According to r²SCAN, Al4Co2Mn (I4/mmm, tetragonal) has a bulk modulus of 129 GPa.

At the r²SCAN level, Ca9CdO10 (Cmmm) shows a bulk modulus of 119 GPa.